We ran DFT-PBEsol on Ge3Si6C in R3m and found that its volume of the conventional unit cell (hexagonal axes) is 562.7 Å³, its number of atoms in the cell is 30 and its volume per atom is 18.76 Å³.
When LiY2I3 in I4/mmm is calculated with DFT (r2SCAN), the volume of the conventional unit cell is 390.7 Å³ and the number of formula units Z is 2.
We ran PET-OMat-S (machine-learned potential) on MnFe3 in C2/m and found that its volume of the conventional unit cell is 88.00 Å³ and its number of formula units Z is 2.
When BaSi (barium monosilicide) in Cmcm is calculated with DFT (r2SCAN), the volume of the conventional unit cell (8 atoms) is 252.9 Å³.
When SrO3 in P-421m is calculated with rev-vdW-DF2, the volume of the conventional unit cell (8 atoms) is 99.68 Å³ and the volume per atom is 12.46 Å³.
We ran DFT-PBEsol on NbWIr6 in P-6m2 and found that its volume of the conventional unit cell (Z = 1) is 115.4 Å³ and its volume per atom is 14.43 Å³.
We ran PBEsol+D3(BJ) on wurtzite aluminum antimonide in P63mc and found that its volume of the conventional unit cell (4 atoms) is 113.0 Å³.
We ran DFT-PBEsol on NaCl-type zinc selenide and found that its volume of the conventional unit cell is 146.3 Å³ and its number of formula units Z is 4.
We ran DFT-PBEsol on TiTaC2 in C2/m and found that its volume of the conventional unit cell is 167.8 Å³, its number of formula units Z is 4 and its volume per atom is 10.48 Å³.
When Pb2SbCl in R-3m is calculated with hybrid DFT (HSE06), the volume of the conventional unit cell (hexagonal axes) is 386.5 Å³ and the number of formula units Z is 3.
We ran PBE+D3 on In2GaAl2Sb5 in R3m and found that its volume of the conventional unit cell (hexagonal axes) is 969.2 Å³ and its number of atoms in the cell is 30.
We ran DFT-PBEsol on ordered InGa0.5Al0.5S3 in P-6m2 and found that its volume of the conventional unit cell is 207.4 Å³ and its number of atoms in the cell is 10.
We ran PBE+U on Sr2MnAlF9 in P21 and found that its volume of the conventional unit cell (26 atoms) is 374.9 Å³.
When ordered PtGe0.5Si0.5 in Pmc21 is calculated with MACE-MPA-0 (machine-learned potential), the volume of the conventional unit cell (16 atoms) is 255.2 Å³ and the volume per atom is 15.95 Å³.
When MoCoNi in P3m1 is calculated with PET-OMat-S (machine-learned potential), the volume of the conventional unit cell (Z = 1) is 37.78 Å³ and the volume per atom is 12.59 Å³.
We ran MACE-MPA-0 (machine-learned potential) on Hf2Rh2Au in P4/mbm and found that its volume of the conventional unit cell is 178.6 Å³ and its number of formula units Z is 2.